DFT results

Li12Ge2S5 [R-3m]; r²SCAN; conventional cell volume (hexagonal axes, Z = 3) 907.4 Å³; volume per atom 15.92 Å³
β-KSiH3 [Pnma]; r²SCAN; unit cell volume (20 atoms) 316.8 Å³
RuTiO3 [R-3]; PBE+U; conventional cell volume (hexagonal axes, Z = 6) 322.1 Å³
SnSe2 [P21/c]; r²SCAN+rVV10; unit cell volume 1598 Å³; number of formula units Z 16
cubic TaN; r²SCAN; volume of the unit cell (8 atoms) 84.98 Å³
Au2Yb [I4/mmm]; r²SCAN; unit cell volume 124.9 Å³; number of formula units Z 2
Ta2Ba4O9 [P63/m]; r²SCAN; unit cell volume 531.6 Å³; number of formula units Z 2
TiTe2 [Fdd2]; GGA-PBEsol; cell volume V 1973 Å³; number of atoms in the cell 72
SnNiIr2 [P4/mmm]; HISS; unit cell volume 57.08 Å³; number of formula units Z 1
Pt6FeTa [P4/mmm]; r²SCAN; unit-cell volume (Z = 1) 121.2 Å³
Co3P [P4/nmm]; r²SCAN; unit cell volume 354.9 Å³; number of atoms in the cell 32
Ag2GeTe2S [Cmc21]; r²SCAN-L; conventional cell volume (24 atoms) 679.5 Å³; volume per atom 28.31 Å³